r2SCAN predicts that MgCm2IrO6 [P21/c] has a principal EFG component Vzz at the Mg site of 0.63 ×10²¹ V/m², a quadrupole asymmetry parameter for magnesium of 0.25, a magnitude of the Mg quadrupole coupling constant of 3.02 MHz and a highest-frequency Mg NQR line of 0.895 MHz.
r2SCAN gives ScGa5InP7 [R3m] a directionally averaged hole effective mass (harmonic mean) of 0.396 m0.